DFT results

trigonal Al3GeSeS (P3m1) by DFT-r2SCAN -> cell volume 142.1 Å³, number of atoms in the cell 6
tetragonal CuAuSn (P4_2/mmc) by HISS+SOC -> cell volume (Z = 2) 114.7 Å³
orthorhombic CsCu2I3 (Cmcm) by HSEsol -> cell volume 845.0 Å³, number of formula units Z 4
1T-SnSe2 (P-3m1) by DFT (LDA) -> cell volume (Z = 1) 73.20 Å³
CoAgCu2 (P4/mmm) by EAM (force field) -> cell volume (Z = 1) 53.56 Å³, volume per atom 13.39 Å³
rhombohedral ScHfCN (R-3m) by DFT-r2SCAN -> cell volume (hexagonal axes, 24 atoms) 290.4 Å³
zinc-blende CdSe (F-43m) by DFT-PBEsol -> cell volume (Z = 4) 225.9 Å³
orthorhombic TiGeSi (Cmcm) by DFT-PBEsol -> cell volume 177.6 Å³, number of formula units Z 4